DFT results

Compound	Space group	Theory	Result
fcc Co	-	MEAM (force field)	volume of the conventional unit cell 44.23 Å³; number of atoms in the cell 4
millerite (NiS)	R3m	r²SCAN	volume of the conventional unit cell (hexagonal axes, Z = 9) 244.4 Å³
MgO$_{5}$Zn$_{4}$	Immm	GGA-PBEsol	unit-cell volume (20 atoms) 192.8 Å³
Be$_{2}$F$_{8}$MnSr	C2/m	r2SCAN+U	cell volume V 313.7 Å³; number of formula units Z 2
Ga$_{3}$Ni$_{4}$Sc$_{4}$Si	P2/m	r²SCAN	unit cell volume (Z = 1) 177.0 Å³; volume per atom 14.75 Å³
As$_{3}$Ga$_{2}$In$_{2}$P	P3m1	DFT-LDA	cell volume (8 atoms) 193.7 Å³
Ca$_{2}$ClN	R-3m	GGA-PBEsol	unit-cell volume (hexagonal axes) 221.5 Å³; number of atoms in the cell 12
Cl$_{3}$LiMn	R3c	r2SCAN+U	conventional cell volume (hexagonal axes, 30 atoms) 614.4 Å³
AlO$_{3}$Y	P3m1	SCAN	unit cell volume (Z = 1) 60.25 Å³
Cs2LiLuCl6	Fm-3m	r2SCAN+rVV10	cell volume (40 atoms) 1094 Å³
HgK$_{2}$Rb$_{3}$Sb$_{2}$	R-3m	GGA-PBEsol	volume of the conventional unit cell (hexagonal axes, Z = 3) 981.1 Å³
AuCu3-type LuPd$_{3}$	-	GGA-PBE	cell volume (Z = 1) 68.48 Å³; volume per atom 17.12 Å³